Pt2P (space group Cmc21) by r²SCAN → interband part of Im ε(ω) at a photon energy of 3 eV 16, interband part of Im ε(ω) at a photon energy of 5 eV 11
Y3IrSi3 (space group C2/m) by r²SCAN → interband part of Im ε(ω) at a photon energy of 0.5 eV 56, interband part of Im ε(ω) at a photon energy of 0.75 eV 32, interband part of Im ε(ω) at a photon energy of 1 eV 23, interband part of Im ε(ω) at a photon energy of 1.25 eV 19, interband part of Im ε(ω) at a photon energy of 1.5 eV 15, interband part of Im ε(ω) at a photon energy of 2 eV 12
La4Ni2Ag (space group Cmcm) by r²SCAN → interband part of Im ε(ω) at a photon energy of 0.5 eV 102, interband part of Im ε(ω) at a photon energy of 0.75 eV 73, interband part of Im ε(ω) at a photon energy of 1 eV 49, interband part of Im ε(ω) at a photon energy of 1.25 eV 28, interband part of Im ε(ω) at a photon energy of 1.5 eV 20, interband part of Im ε(ω) at a photon energy of 2 eV 13
AgSn4Se5 (space group I4/m) by r2SCAN+rVV10 → interband part of Im ε(ω) at a photon energy of 3 eV 19, interband part of Im ε(ω) at a photon energy of 5 eV 5.7